Calculated properties

According to r2SCAN, CdGaPSe in R3m has a volume of the unit cell (hexagonal axes, Z = 3) of 288.1 Å³. At the r2SCAN level, La2Ta2O5Se2 in I4/mmm shows a volume of the unit cell (22 atoms) of 391.8 Å³. At the WC level, LaBi2Pb in P4/mmm shows a volume of the unit cell of 120.0 Å³, a number of atoms in the cell of 4 and a volume per atom of 30.01 Å³. According to r2SCAN, CsTa8B2Te8 in P4/m has a volume of the unit cell of 507.1 Å³, a number of atoms in the cell of 19 and a volume per atom of 26.69 Å³. At the PBE+U level, Cu5CoO4 in Aea2 shows a volume of the unit cell of 499.6 Å³ and a number of formula units Z of 4. According to PBEsol, MgV2S4 in C2/m has a volume of the unit cell (14 atoms) of 223.9 Å³ and a volume per atom of 15.99 Å³. At the rev-vdW-DF2 level, HfTe2 in P63mc shows a volume of the unit cell of 182.4 Å³ and a number of atoms in the cell of 6. At the SG4 level, SrAgAl2Si in Imm2 shows a volume of the unit cell (10 atoms) of 202.0 Å³. According to PBEsol, Be4CdS5 in I-4m2 has a volume of the unit cell of 319.2 Å³ and a number of atoms in the cell of 20. According to r²SCAN+rVV10, Pb2Ge2STe3 in R3m has a volume of the unit cell (hexagonal axes) of 690.4 Å³ and a number of formula units Z of 3. According to r2SCAN, NbV4O4 in C2/m has a volume of the unit cell (Z = 2) of 186.1 Å³ and a volume per atom of 10.34 Å³. At the r2SCAN level, Mn3Pd3Ge2 in P-62m shows a volume of the unit cell (8 atoms) of 121.4 Å³. According to r2SCAN, VFeCoGe in F-43m has a volume of the unit cell of 188.3 Å³ and a number of atoms in the cell of 16. According to r²SCAN+rVV10, Pr10Sb3Te3 in P-62m has a volume of the unit cell (Z = 1) of 495.0 Å³. According to MACE-MPA-0 (machine-learned potential), HfZrTiO6 in Imm2 has a volume of the unit cell of 190.8 Å³ and a number of atoms in the cell of 18. At the r²SCAN+rVV10 level, CdGaBr3 in Pnma shows a volume of the unit cell of 574.8 Å³, a number of formula units Z of 4 and a volume per atom of 28.74 Å³.